DFT results

Within HSE12s, LaCo2SbAs [Fmm2] (remark: doubtful: it relaxed to a cell whose proportions differ from the given one's by over 8%; another spin order may be lower) is found to have a total magnetic moment per formula unit of 4.02 μB. Hg2GeF6 [C2/m] was studied in PBE0, where its magnetic moment per formula unit equals 0.00 μB. Within r2SCAN+U, Co$_3$Fe$_4$AlO$_{12}$ [R3c] is found to have a magnetic moment of 0.00 μB per formula unit. Within HSEsol, Ag8BiGa7Te8S8 [P1] is found to have a magnetic moment of 0.00 μB per formula unit. MgSc2Te4 [C2/m] was studied in HSE06, where its magnetic moment equals 0.00 μB per formula unit. RbCuS [Cmcm] was studied in r2SCAN+rVV10, where its magnetic moment equals 0.00 μB per formula unit. Tl2Se [R-3m] was studied in r2SCAN+rVV10, where its total spin moment per formula unit equals 0.00 μB. HfTcB$_2$ [Pnma] was studied in r2SCAN, where its magnetic moment equals 0.00 μB per formula unit.